crystal & functional & remark & result \\
\hline
WSe2, doped with 10^20.56 cm⁻³ Nb, grown at 650 °C with anion share 0.3 & VASP (PBEsol) & - & log10 of the holes per cm³ 20.56; acceptor level 0.0789 eV; supersaturation -0.202 eV \\
900 °C-grown Si with 10^20.4/cm³ Ga doping & HSE (25% exact exchange in Si, 33% in Ge) defect energies in mass action & - & log10 of the holes per cm³ 20.40; supersaturation 0.451 eV \\
WS2, doped with 10^20 cm⁻³ Ta, grown at 900 °C with anion share 0.45 & VASP (PBEsol with hybrid band edges) & - & log10 of the holes per cm³ 18.79; log10 of the solubility per cm³ 20.51; supersaturation -0.415 eV \\
GaSb doped to 10^20.3 cm⁻³ with beryllium and grown at 600 °C with the anion chemical potential a fraction 1 of the way from the anion-poor to the anion-rich limit & our DFT code (r²SCAN) & - & log10 of the holes per cm³ 20.30; acceptor level 0.00997 eV; log10 of the solubility per cm³ 20.58; supersaturation -0.199 eV \\
GaSe doped to 10^20 cm⁻³ with magnesium and grown at 600 °C with the anion chemical potential a fraction 0.8 of the way from the anion-poor to the anion-rich limit & VASP (PBEsol with hybrid band edges) & - & log10 of the holes per cm³ 14.54; acceptor level 0.225 eV; log10 of the compensating charge per cm³ 19.79 \\
magnesium-doped CuGaO$_{2}$ with a dopant concentration of 10^19.6 cm⁻³, annealed at 450 °C after growth at 1100 °C, an anion share of 1, a copper share of 1 and a hydrogen partial pressure of 10^−1 bar & our DFT code (r²SCAN) & hydrogen from H2 or its compound with the anion, whichever gives it the lower chemical potential & log10 of the holes per cm³ 20.17; acceptor level 0.452 eV \\
CdTe with 50% ZnTe, doped with 10^17.25 cm⁻³ P, grown at 1000 °C with anion share 0 and 10^0 bar of hydrogen, annealed at 400 °C & VASP (PBEsol with hybrid band edges) & - & log10 of the holes per cm³ 17.18; acceptor level 0.0472 eV; log10 of the compensating charge per cm³ 16.35; supersaturation -0.980 eV \\
BAs doped to 10^18.84 cm⁻³ with beryllium, grown at 900 °C in 10^−3 bar of hydrogen with the anion chemical potential a fraction 0.15 of the way from the anion-poor to the anion-rich limit, and subsequently annealed at 900 °C & VASP (PBEsol with hybrid band edges) & - & log10 of the holes per cm³ 18.84; supersaturation -0.180 eV \\
GaSb, doped with 10^20.53 cm⁻³ Zn, grown at 700 °C with anion share 0.5 and 10^0 bar of hydrogen & our DFT code (r²SCAN) & - & log10 of the holes per cm³ 20.53 \\
cadmium-doped InSe with a dopant concentration of 10^18.2 cm⁻³, grown at 650 °C with anion share 0.7 and a hydrogen partial pressure of 10^0 bar & VASP (PBEsol with hybrid band edges) & - & log10 of the holes per cm³ 1.293 \\
ZnTe doped to 10^18.8 cm⁻³ with phosphorus and grown at 1000 °C with the anion chemical potential a fraction 0.5 of the way from the anion-poor to the anion-rich limit & our DFT code (r²SCAN) & - & log10 of the holes per cm³ 18.91; log10 of the compensating charge per cm³ 12.29; log10 of the solubility per cm³ 20.16; supersaturation -0.678 eV \\
Si_(1−x)Ge_x (x = 35%) doped with 10^20 cm⁻³ Ga and grown at 800 °C & VASP (PBEsol) & - & log10 of the holes per cm³ 20.00; log10 of the compensating charge per cm³ 12.4; supersaturation -0.136 eV \\
diamond (C) containing 10^18 B atoms/cm³, synthesized in 10^−1 bar of hydrogen at 1700 °C and subsequently heat-treated at 700 °C & our DFT code (r²SCAN) & hydrogen from H2 or its compound with the anion, whichever gives it the lower chemical potential & log10 of the holes per cm³ 16.81; log10 of the solubility per cm³ 20.28; supersaturation -1.81 eV \\
ZnTe with a CdTe content of 5% and phosphorus doping of 10^19.3 cm⁻³, for a growth temperature of 1000 °C and an anion share of 0.4 & VASP (PBEsol) & - & log10 of the holes per cm³ 19.32; log10 of the compensating charge per cm³ 14.3; supersaturation -0.470 eV \\
aluminum-doped 4H-SiC with a doping concentration of 10^20.25 cm⁻³, annealed at 1250 °C after growth at 2200 °C, an anion share of 1 and a hydrogen pressure of 10^−3 bar & our DFT code (r²SCAN) & hydrogen from H2 or its compound with the anion, whichever gives it the lower chemical potential & log10 of the holes per cm³ 19.90; acceptor level 0.160 eV; supersaturation -0.422 eV \\
CuGaSe$_{2}$ doped to 10^19 cm⁻³ with magnesium and prepared at a growth temperature of 850 °C, a copper share of 1 and an anion share of 1 & VASP (PBEsol with hybrid band edges) & - & log10 of the holes per cm³ 18.37; acceptor level 0.0408 eV \\